First-principles data

Crystal & Space group & Theory & Remark & Total spin moment per formula unit [μB] \\
\hline
LaOBr (lanthanum oxybromide) & #129 & r²SCAN+rVV10 & - & 0.00 \\
TaVPt6 & #65 & AM05 & another spin order may be lower & 0.62 \\
KAu4Ga4 & #97 & r2SCAN meta-GGA & - & 0.00 \\
Pt4NiCu5 & #123 & TM & another spin order may be lower & 0.52 \\
Ni4SiP7 & #146 & r2SCAN meta-GGA & - & 0.00 \\
Ba2S3 & I41md & r2SCAN meta-GGA & - & 0.00 \\
TaO(AsO4) & #85 & DFT (PBEsol) & - & 0.00 \\
BiFe3O6 & Cmcm & PBE+U & another spin order may be lower & 5.0 \\